Simulation summary

Ga-1212 GaCu2EuSr2O7 by DFT-r2SCAN -> formation energy relative to the convex hull 0.0 meV/atom, cohesive energy per atom 5.03 eV per atom, crystallographic density D_x 6.21 g/cc
NpZnKO5 in C2/c by DFT-r2SCAN -> formation energy relative to the convex hull 101 meV/atom, cohesive energy per atom 4.91 eV per atom, crystallographic density D_x 5.53 g/cc, formation energy with SOC -2.349 eV per atom
Sb(N3)3 in P-1 by r2SCAN+rVV10 -> formation energy relative to the convex hull 613 meV/atom, cohesive energy per atom 4.02 eV per atom, crystallographic density D_x 2.92 g/cc, formation energy with SOC 0.575 eV per atom
RuCa6Te2 in P-62m by r2SCAN+rVV10 -> formation energy relative to the convex hull 118 meV/atom, cohesive energy per atom 3.52 eV per atom, crystallographic density D_x 3.74 g/cc, formation energy with SOC -0.734 eV per atom
FePbBr5 in C2/c by r2SCAN+U+rVV10 -> formation energy relative to the convex hull 104 meV/atom, crystallographic density D_x 4.26 g/cc, formation energy with SOC -0.683 eV per atom
CsNaSb in I4/mmm by r2SCAN+rVV10 -> formation energy relative to the convex hull 56 meV/atom, cohesive energy per atom 2.11 eV per atom, crystallographic density D_x 3.74 g/cc, formation energy with SOC -0.540 eV per atom
KCsSiOSe2 in P-1 by r2SCAN+rVV10 -> formation energy relative to the convex hull 42 meV/atom, cohesive energy per atom 4.15 eV per atom, crystallographic density D_x 3.56 g/cc
ZnCsPO4 in Pna2_1 by DFT-r2SCAN -> formation energy relative to the convex hull 0.0 meV/atom, cohesive energy per atom 4.73 eV per atom, crystallographic density D_x 4.14 g/cc
Np3CdK2O12 in P-1 by r2SCAN+U -> formation energy relative to the convex hull 100 meV/atom, crystallographic density D_x 5.35 g/cc
HfIn2F11 in Ibam by DFT-r2SCAN -> formation energy relative to the convex hull 83 meV/atom, cohesive energy per atom 4.47 eV per atom, crystallographic density D_x 5.23 g/cc, formation energy with SOC -2.979 eV per atom
AuAgK2O4 in Amm2 by DFT-r2SCAN -> formation energy relative to the convex hull 12 meV/atom, cohesive energy per atom 3.26 eV per atom, crystallographic density D_x 4.92 g/cc, formation energy with SOC -0.854 eV per atom
C14H16Cl2N2O6 in P-1 by r2SCAN+rVV10 -> formation energy relative to the convex hull 245 meV/atom, cohesive energy per atom 4.76 eV per atom, crystallographic density D_x 1.71 g/cc
ordered Hg0.5Zn0.5Te in I-42d by r2SCAN+rVV10 -> formation energy relative to the convex hull 3 meV/atom, cohesive energy per atom 2.20 eV per atom, crystallographic density D_x 6.94 g/cc, formation energy with SOC -0.349 eV per atom
CuAgBr4 in C2/c by r2SCAN+U+rVV10 -> formation energy relative to the convex hull 12 meV/atom, crystallographic density D_x 5.05 g/cc
Cu3HoPb2Sr2O8 in P2_1/c by DFT-r2SCAN (remark: 4f levels left out) -> formation energy relative to the convex hull 7 meV/atom, crystallographic density D_x 7.81 g/cc, total magnetic moment without the 4f contribution 0.00 μB per formula unit, formation energy with SOC -1.916 eV per atom
C15H17Br2FeN2O3 in P-1 by r2SCAN+rVV10 -> formation energy relative to the convex hull 266 meV/atom, cohesive energy per atom 4.73 eV per atom, crystallographic density D_x 1.98 g/cc
C32H36Br2N4 in P-1 by r2SCAN+rVV10 -> formation energy relative to the convex hull 172 meV/atom, cohesive energy per atom 4.83 eV per atom, crystallographic density D_x 1.61 g/cc
GaLaSrO4 in Cmcm by DFT-r2SCAN -> formation energy relative to the convex hull 7 meV/atom, cohesive energy per atom 5.83 eV per atom, crystallographic density D_x 6.41 g/cc; vs experiment: GaLaSrO4 (K2NiF4 type, I4/mmm): density = 6.388 g/cm³
PbKCsCl6 in P312 by r2SCAN+rVV10 -> formation energy relative to the convex hull 95 meV/atom, cohesive energy per atom 2.96 eV per atom, crystallographic density D_x 2.92 g/cc, formation energy with SOC -1.524 eV per atom
Ag2La8C in C2/m by DFT-r2SCAN -> formation energy relative to the convex hull 42 meV/atom, cohesive energy per atom 4.19 eV per atom, crystallographic density D_x 6.36 g/cc
EuBiW2O9 in Pnma by DFT-r2SCAN -> formation energy relative to the convex hull 0.0 meV/atom, cohesive energy per atom 5.91 eV per atom, crystallographic density D_x 7.91 g/cc, formation energy with SOC -2.334 eV per atom
KCsSiSe2S in C2/m by r2SCAN+rVV10 -> formation energy relative to the convex hull 5 meV/atom, cohesive energy per atom 3.72 eV per atom, crystallographic density D_x 3.37 g/cc
Rb5CrCl8 in Cmmm by r2SCAN+U+rVV10 -> formation energy relative to the convex hull 58 meV/atom, crystallographic density D_x 2.43 g/cc
CeCsTeS in P-6m2 by r2SCAN+rVV10 -> formation energy relative to the convex hull 27 meV/atom, cohesive energy per atom 4.55 eV per atom, crystallographic density D_x 4.96 g/cc, formation energy with SOC -1.874 eV per atom